crystal	symmetry	theory	remark	result
GaNbO4	C2/m, no. 12	DFT (PBEsol)	-	unit cell volume 298.8 Å³; number of formula units Z 4
SnSi9	Imm2, no. 44	GFN1-xTB (tight binding)	-	unit cell volume 454.8 Å³; number of atoms in the cell 20; volume per atom 22.74 Å³
BaSr2Pb3S6	C2/m, no. 12	DFT (PBEsol)	-	unit cell volume (24 atoms) 650.9 Å³
Zn7FeScO10	Pm	r²SCAN+U	-	unit cell volume 445.0 Å³; number of atoms in the cell 38
Al2HfO5	Pbam, no. 55	DFT (r2SCAN)	-	unit cell volume 306.6 Å³; number of formula units Z 4
Al6Se7	P2_1/m, no. 11	SevenNet-0 (machine-learned potential)	-	unit cell volume (26 atoms) 556.8 Å³
Nb2Ir5Al	Pmmm	DFT (r2SCAN)	-	unit cell volume 119.9 Å³; number of formula units Z 1; volume per atom 14.99 Å³
ZrPdB	P321, no. 150	DFT (r2SCAN)	-	unit cell volume (54 atoms) 735.5 Å³
InAlO3	C2/m	DFT (PBE)	-	unit cell volume 225.5 Å³; number of atoms in the cell 20
NaIrF6	R-3m, no. 166	SevenNet-0 (machine-learned potential)	-	unit cell volume (hexagonal axes) 346.4 Å³; number of formula units Z 3; volume per atom 14.43 Å³
Cr2PdPt9	P4/mmm, no. 123	DFT (r2SCAN)	-	unit cell volume 179.4 Å³; number of formula units Z 1
SnGe2Si5	Pmm2	DFT (r2SCAN)	-	unit cell volume (8 atoms) 179.0 Å³
LaScNb2O8	C2, no. 5	DFT-LDA	-	unit cell volume 283.9 Å³; number of atoms in the cell 24
ScCo4Ni	F-43m	DFT (r2SCAN)	-	unit cell volume 299.5 Å³; number of formula units Z 4
YTiO3	Pca21	r²SCAN+U	-	unit cell volume (Z = 8) 505.2 Å³; volume per atom 12.63 Å³
Li3SmSb2	P-3m1, no. 164	DFT (r2SCAN)	-	unit cell volume 131.5 Å³; number of formula units Z 1
Cu2HgSnSe2Te2	C2	DFT (r2SCAN)	-	unit cell volume (16 atoms) 438.1 Å³; volume per atom 27.38 Å³
Co7Ni	Immm, no. 71	DFT (r2SCAN)	-	unit cell volume 172.1 Å³; number of formula units Z 2
Ba4Nb6O19	I23	DFT (r2SCAN)	-	unit cell volume 889.1 Å³; number of atoms in the cell 58
MnCo2Ni	P4/mmm	PET-OMat-S (machine-learned potential)	-	unit cell volume 44.52 Å³; number of formula units Z 1; volume per atom 11.13 Å³
Li2MgSi2O6	R-3	rigid-ion Morse (force field)	-	unit cell volume (hexagonal axes) 312.6 Å³; number of atoms in the cell 33
Gd5Mo2O12	C2/m, no. 12	DFT (r2SCAN)	-	unit cell volume (38 atoms) 519.5 Å³
IrRh3	Pm-3m	PET-MAD-S 1.6 (machine-learned potential)	-	unit cell volume 55.35 Å³; number of atoms in the cell 4
CsBa6Zr7O21	R-3, no. 148	DFT (r2SCAN)	-	unit cell volume (hexagonal axes) 1573 Å³; number of atoms in the cell 105
Sn3Se3S	Cmcm	r²SCAN+rVV10	-	unit cell volume (28 atoms) 742.3 Å³; volume per atom 26.51 Å³
Th7Rh3	P63mc	DFT (r2SCAN)	-	unit cell volume 545.6 Å³; number of atoms in the cell 20; volume per atom 27.28 Å³
Fe2CoNi	Pmmm, no. 47	DFT-LDA	doubtful	unit cell volume 40.11 Å³; number of atoms in the cell 4
La2Co3Ir	R-3m, no. 166	r²SCAN+rVV10	-	unit cell volume (hexagonal axes, Z = 3) 294.1 Å³; volume per atom 16.34 Å³
MgZn4Se2Te3	R3m, no. 160	hybrid DFT (HSE06)	-	unit cell volume (hexagonal axes) 821.7 Å³; number of formula units Z 3
CrF2	Pnma, no. 62	r²SCAN+U	-	unit cell volume 173.4 Å³; number of formula units Z 4
zinc-blende CdSe	F-43m	DFT (PBE)	-	unit cell volume (8 atoms) 239.1 Å³
LiBeAs	P4/nmm, no. 129	DFT (PBEsol)	-	unit cell volume 85.00 Å³; number of atoms in the cell 6; volume per atom 14.17 Å³